Simulation summary

Crystal, Symmetry, System, Functional, Remark, Result
Ti4In2BN, P-3m1, -, r2SCAN, -, Ti 3d projected DOS at the Fermi level (states/eV per Ti atom) 0.91; In 5s projected DOS at the Fermi level (states/eV per In atom) 0.029; In 5p projected DOS at the Fermi level (states/eV per In atom) 0.14; B 2p projected DOS at the Fermi level (states/eV per B atom) 0.073; N 2p projected DOS at the Fermi level (states/eV per N atom) 0.015
Ca3SiP4, Pnma, -, r2SCAN, -, hydrostatic pressure coefficient of the energy gap -18.5 meV/GPa; calculated band gap volume deformation potential 0.99 eV; calculated volume deformation potential of the minimum direct band gap 0.99 eV; bulk modulus (K) 53.4 GPa
Sc2InN3, P-3m1, -3.6% biaxial strain in the (0001) plane, HSE06, -, calculated energy band gap 1.79 eV
PrHg, Pm-3m, -, r2SCAN, -, plasma energy 4.70 eV; Fermi velocity vF (rms) 4.78 ×10⁵ m/s; bulk resistivity × electron mean free path 12.9 ×10⁻¹⁶ Ω m²; spin polarization of the current -18 %
SrIrCu2, R-3m, -, r2SCAN, -, minimum Ir–Cu interatomic distance 2.48 Å; minimum Sr–Cu interatomic distance 2.90 Å
WCo2Rh, Ama2, -, r2SCAN, -, enthalpy of formation -0.01 eV/atom
amorphous Hf65Ta25Zr10 oxide, -, -, r²SCAN+rVV10, a learned potential made the glass, average Born effective charge of Hf 5.09 e; average Born effective charge of O -2.50 e; average Born effective charge of Ta 5.91 e; average Born effective charge of Zr 5.20 e
film of olivine-type beryllium aluminate (101) on hexagonal tungsten diselenide (0001), -, -, r²SCAN+rVV10, -, work of separation per unit area 0.421 J/m^2; closest atomic contact across the interface 2.36 Å; interfacial dipole 0.263 eV
amorphous Zr0.9Hf0.1O2 on GaN, -, -, r2SCAN, a learned potential made the glass, density of the dielectric 5.627 g/cm^3; gate dielectric optical permittivity ε_opt 4.476
Te2O3F2, P-1, +1.2% uniaxial strain along [100], HSE06+D3(BJ), -, calculated lowest direct band-gap energy E_dir 4.800 eV; median photon energy of the optical transitions 8.371 eV
"film of largely disordered MoPb on alumina, interfacial oxygen 2 nm⁻²", -, -, r²SCAN with HSE06 band edges, a learned potential made the glass; doubtful, EF − Ev at the interface 4.058 eV
TaSe3, P21/m, -, r²SCAN + SOC, "The undoped crystal's own electrons and holes change the coefficient by 10 μV/K or more up to 10²⁰ per cm³ at 300 K, up to 10²¹ at 600 K and up to 10²¹ at 900 K, and the second set's often at heavier doping and lower temperature too. Those values hang on the overlap, and on giving electrons and holes the same relaxation time. r2SCAN can close a real gap. HSE06 gives these bands no gap", Seebeck coefficient along the maximum-conductivity direction at zero doping and T = 300 K 22 μV K⁻¹; Seebeck coefficient along the maximum-conductivity direction at zero doping and T = 600 K 9 μV K⁻¹; Seebeck coefficient along the maximum-conductivity direction at zero doping and T = 900 K -3 μV K⁻¹; undoped Seebeck coefficient along the second-best conducting direction at 300 K 38 μV K⁻¹; undoped Seebeck coefficient along the second-best conducting direction at 600 K 65 μV K⁻¹; undoped Seebeck coefficient along the second-best conducting direction at 900 K 65 μV K⁻¹
film of tetragonal silver tetrafluoroaurate (112) on orthorhombic yttrium fluoride (101), -, -, r²SCAN+rVV10, -, work of separation per unit area 0.63 J/m^2; closest atomic contact across the interface 2.21 Å; interfacial dipole -0.42 eV
Cs2SnSb2S6, P-3, -, r²SCAN+rVV10, -, average QTAIM atomic volume of Cs 37.4 Å3; average QTAIM atomic volume of Sn 14.8 Å3; average QTAIM atomic volume of Sb 24.3 Å3; average QTAIM atomic volume of S 31.1 Å3
U20Si16C3, P6/mmm, -, r2SCAN, -, total spin magnetic moment with spin-orbit coupling 29.97 μB per formula unit
CdHg2ZnTe4, Amm2, -, HSE06, -, hole effective mass (harmonic mean over directions) 0.136 m₀; mixing energy relative to Cd3ZnTe4 and Hg3ZnTe4 in the Amm2 structure 0.977 meV per atom
21R-carborundum, R3m, at 600 K, r2SCAN, -, "κL,a 150 W/mK; phonon thermal conductivity along b 150 W/mK; κL along c 100 W/mK"
platinum(IV) oxide, P-3m1, on the lattice of NiO2, LDA, doubtful: it relaxed to a cell whose proportions differ from the given one's by over 8%, lowest zone-center optical phonon frequency (negative if imaginary) 603.2 cm^-1
TlAsS2O8, R-3, -, r2SCAN, -, hole eff. mass (ab plane) 3.0 m₀; hole eff. mass (c direction) 1.4 m₀
Mg3Zn5S5Te3, P3m1, "neutral zinc vacancy (site 3 of 5), 48-atom cell", HISS, "doubtful: the moment doesn't fit the electron count, so bands are partly filled on this k-mesh", calculated largest Eg near the Fermi energy 2.172 eV; calculated HOMO-LUMO gap 0.000 eV; net μ_spin per cell 1 μ_B; maximum spin magnetic moment on a single atom 0.257 μ_B
Hf4CO, P21/c, -, r2SCAN, -, G 109 GPa; Young's modulus 272 GPa
Na3VOS3, Cmc21, -, r2SCAN, -, vibrational free energy at 50 K 43 meV per atom; vibrational free energy at 100 K 40 meV per atom; vibrational free energy at 200 K 23 meV per atom; vibrational free energy at 298 K -3 meV per atom; vibrational free energy at 600 K -125 meV per atom; vibrational free energy at 1000 K -343 meV per atom
K2OsO3, Immm, -, r²SCAN+rVV10, -, average volume per atom 17.0 Å³/atom
Ti2Se3, Cc, -, r2SCAN, -, mean atoms-in-molecules (AIM) charge on Ti 1.60 e; mean atoms-in-molecules (AIM) charge on Se -1.06 e